Calculated properties

Task: estimate the r2SCAN+rVV10 result for amorphous In55Ga21Sn14W10 oxide (remark: a learned potential made the glass).
Answer: dens. 6.64 g cm⁻³